Simulation summary

Compound; Symmetry; Method; Remark; Result
MgS (magnesium sulphide); P4/nmm; r2SCAN+D3(BJ); -; "conventional cell volume 80.38 Å³; number of atoms in the cell 4; volume per atom 20.09 Å³"
Rh₃CoSi₈; P422; vdW-DF3-opt1; -; "conventional cell volume (12 atoms) 163.6 Å³; volume per atom 13.63 Å³"
BaPbHfZrO6; Pmmm; MACE-MPA-0+D3(BJ) (machine-learned potential); -; conventional cell volume (Z = 1) 146.6 Å³
HfZrVTiO8; Cmm2; DFT-PBE; -; "unit cell volume (Z = 2) 282.8 Å³; volume per atom 11.79 Å³"
TiYF₆; Fm-3m; SevenNet-l3i5 (machine-learned potential); -; "unit cell volume 586.1 Å³; number of atoms in the cell 32"
WVGe₄; C2/m; optB88-vdW; -; unit cell volume (12 atoms) 188.0 Å³
ZrGe₂SiO₈; Cmmm; DFT-PBEsol; -; unit cell volume (24 atoms) 236.1 Å³
Na3AlH6; P21/c; DFT (r2SCAN); -; cell volume V (Z = 2) 223.2 Å³
AuBa₂N; R3m; DFT (LDA); -; unit-cell volume (hexagonal axes, 12 atoms) 310.5 Å³
OsRuGe₂Si; Pbcn; r2SCAN+rVV10; -; unit-cell volume (40 atoms) 587.2 Å³
Be₂Li₂SiTe₅; Imm2; DFT (r2SCAN); -; volume of the conventional unit cell (20 atoms) 526.8 Å³
Pt₂Mo; Immm; PET-MAD-S 1.6 (machine-learned potential); -; "conventional cell volume 90.86 Å³; number of formula units Z 2; volume per atom 15.14 Å³"
ZnCdGeSe₄; I-4; DFT (LDA); -; "cell volume (Z = 2) 335.1 Å³; volume per atom 23.93 Å³"
GeSiC₂; P-4m2; MACE-MPA-0+D3(BJ) (machine-learned potential); -; "volume of the conventional unit cell 44.77 Å³; number of formula units Z 1"
BiN2F5; Immm; r2SCAN+D3(BJ); doubtful; unit cell volume (Z = 2) 282.1 Å³
SrO; P63/mmc; PBE0; -; "volume of the unit cell (Z = 4) 135.9 Å³; volume per atom 16.99 Å³"
TlLuC₂O₆; P2₁/m; PBE0; -; "conventional cell volume (20 atoms) 305.0 Å³; volume per atom 15.25 Å³"
HfZr₄C₄; I4/m; PET-OMAD-S (machine-learned potential); -; "conventional cell volume 254.4 Å³; number of formula units Z 2"
SnHfS₂Se₂; P3m1; PBE+D3(BJ); -; unit cell volume (Z = 1) 141.0 Å³
CoPS; Pmn21; DFT (r2SCAN); -; unit cell volume (6 atoms) 80.70 Å³
CrGaInF₆; C2; r2SCAN+U; -; "unit cell volume 298.6 Å³; number of atoms in the cell 18"
CaSr₅O₆; C2/m; DFT (r2SCAN); -; "unit cell volume 398.6 Å³; number of formula units Z 2; volume per atom 16.61 Å³"
Ir₂MnV; Pmm2; DFT (r2SCAN); -; "cell volume 54.32 Å³; number of formula units Z 1"
AuY₃; Pnma; DFT (r2SCAN); -; unit-cell volume (Z = 4) 465.4 Å³
ZrAgRbSeS₂; Pnma; DFT (r2SCAN); -; "unit cell volume 614.2 Å³; number of atoms in the cell 24"
C10H6Se2; P-1; r2SCAN+D3(BJ); -; "conventional cell volume 418.2 Å³; number of formula units Z 2; volume per atom 11.62 Å³"
SnCSi₆; P-42m; DFT-PBEsol; -; "volume of the unit cell 148.3 Å³; number of atoms in the cell 8; volume per atom 18.54 Å³"
Pb₂SnSe₂Te; Immm; PET-OMat-S (machine-learned potential); -; "unit cell volume (12 atoms) 371.7 Å³; volume per atom 30.97 Å³"
Pt₃NbS₆Se₂; P2/m; GFN1-xTB (tight binding); -; "unit-cell volume (12 atoms) 205.5 Å³; volume per atom 17.12 Å³"
wurtzite BAs; P63mc; MACE-MPA-0 (machine-learned potential); -; "unit-cell volume (4 atoms) 56.24 Å³; volume per atom 14.06 Å³"
Mg3ZnO4; Pm-3m; DFT-PBEsol; -; "cell volume 75.77 Å³; number of atoms in the cell 8"
In₃AuTi₄; P4/mmm; DFT (r2SCAN); -; cell volume (Z = 1) 147.1 Å³